Computed values

According to r2SCAN, LiRbS (space group P4/nmm, no. 129) has a conductivity with 10¹⁹ holes per cm³ at 300 K by AMSET of 9 S/cm.